DFT results

InY$_3$S$_3$Se$_3$ [R3m, No. 160] | LDA | cell volume V (hexagonal axes, Z = 3): 734.4 Å³
Mn$_2$Cd$_3$Mg$_3$O$_8$ [Pmm2, No. 25] | SevenNet-l3i5 (machine-learned potential) (remark: not the ground state) | unit-cell volume: 185.9 Å³ | number of atoms in the cell: 16 | volume per atom: 11.62 Å³
Pt$_3$Y$_2$LaSb$_3$ [P3m1, No. 156] | r2SCAN | unit cell volume: 223.1 Å³ | number of formula units Z: 1
AuLa$_2$LiO$_2$S$_2$ [P$\bar{4}$m2, No. 115] | MACE-MPA-0+D3(BJ) (machine-learned potential) | volume of the unit cell: 138.7 Å³ | number of formula units Z: 1
Sr2ZnIrO6 [P21/c] | r2SCAN | cell volume V (20 atoms): 248.0 Å³ | volume per atom: 12.40 Å³
ScAg$_2$Ge [P4/mmm, No. 123] | LDA | cell volume V: 68.47 Å³ | number of formula units Z: 1
Ir$_3$Hf$_2$Sc [P4/mmm, No. 123] | HISS | unit cell volume (Z = 1): 102.0 Å³
TaGeSb [P4/nmm] | r2SCAN | volume of the conventional unit cell (6 atoms): 114.5 Å³
GaAlPdLaGe [C2, No. 5] | PBEsol (remark: doubtful: it relaxed to a cell whose proportions differ from the given one's by over 8%) | unit-cell volume: 192.6 Å³ | number of atoms in the cell: 10 | volume per atom: 19.26 Å³
Cd$_4$SrGe$_3$ [P4/mmm, No. 123] | PBEsol | unit-cell volume (8 atoms): 184.6 Å³ | volume per atom: 23.08 Å³
CuGa2AsS2 [I-4m2] | PBEsol | volume of the unit cell: 236.9 Å³ | number of formula units Z: 2 | volume per atom: 19.74 Å³
CuPtSc$_2$ [Fm$\bar{3}$m, No. 225] | r2SCAN | unit cell volume: 276.8 Å³ | number of atoms in the cell: 16 | volume per atom: 17.30 Å³
WZr$_4$Ge$_3$ [I4/mcm, No. 140] | PET-OMat-S (machine-learned potential) | unit cell volume: 594.6 Å³ | number of atoms in the cell: 32
Ga$_3$Hf$_4$Sc$_2$N$_3$ [C2/c, No. 15] | r2SCAN | unit cell volume (48 atoms): 745.4 Å³
CuLiHBr [P3m1, No. 156] | optB88-vdW | unit cell volume: 62.25 Å³ | number of atoms in the cell: 4
Ta$_4$HfGe$_3$B [Cmcm, No. 63] | PBE | conventional cell volume (36 atoms): 567.4 Å³
SnInO$_3$ [P$\bar{3}$1m, No. 162] | r2SCAN | unit cell volume (Z = 2): 171.0 Å³
V$_6$CrLiO$_8$ [C2/m, No. 12] | r²SCAN+U | unit cell volume: 313.3 Å³ | number of formula units Z: 2 | volume per atom: 9.790 Å³
Au$_2$Ni$_6$La$_4$SiGe$_7$ [I$\bar{4}$2m, No. 121] | r2SCAN | unit-cell volume: 711.9 Å³ | number of formula units Z: 2 | volume per atom: 17.80 Å³
Nb3Sb2 [I4/mmm] | r2SCAN | unit cell volume (Z = 2): 209.5 Å³
Al$_3$Ga$_2$InAs$_6$ [P3m1, No. 156] | PBEsol+D3(BJ) | cell volume: 276.0 Å³ | number of atoms in the cell: 12 | volume per atom: 23.00 Å³
Zr$_2$SiGeO$_8$ [I$\bar{4}$m2, No. 119] | PBEsol | cell volume V: 272.1 Å³ | number of formula units Z: 2 | volume per atom: 11.34 Å³
SnAuY [P6$_3$mc, No. 186] | r2SCAN | cell volume: 141.2 Å³ | number of formula units Z: 2
HfRuCoZn [F-43m] | LDA | unit cell volume (Z = 4): 217.7 Å³ | volume per atom: 13.61 Å³